Calculated properties

Compound & Space group & Functional & Inverse screening length [Å⁻¹] \\
\hline
orthorhombic ZnBe$_{2}$O$_{3}$ & Cmc2$_{1}$ & a fit to the RPA's screening (on r2SCAN's bands) & 1.51 \\
Si2H2S3 & P-421c & a fit to the RPA's screening (on r2SCAN's bands) & 1.24 \\
rhombohedral MgHfO$_{3}$ (magnesium hafnate) & R3c & a fit to the RPA's screening (on r2SCAN's bands) & 1.45 \\
orthorhombic MgAl$_{3}$ON$_{3}$ & Pmn2$_{1}$ & a fit to the RPA's screening (on r2SCAN's bands) & 1.36 \\